First-principles data

formula & space group & theory & E_f [eV per atom] \\
\hline
Nd2W2O7(TeO3)2 & P-1 & r2SCAN meta-GGA & -2.41 \\
AuPtYCa & Amm2, orthorhombic & r2SCAN meta-GGA & -1.03 \\
RbPbSbBr2Cl4 & C2 & DFT (PBEsol) & -1.21 \\
Sr₂SiGeO₆ & P2₁, monoclinic & MACE-MPA-0 (machine-learned potential) & -2.79 \\